DFT results

We ran r2SCAN+rVV10 on C12H9ClN4OS [P-1, #2] and found that its EFG Vzz (O) is -16.6 ×10²¹ V/m², its η of the EFG at O is 0.11, its size of the O NMR quadrupolar coupling CQ is 10.3 MHz, its O NQR frequency ν_NQR (highest line) is 3.08 MHz, its EFG Vzz (S) is -21.5 ×10²¹ V/m² and its η of the EFG at S is 0.82.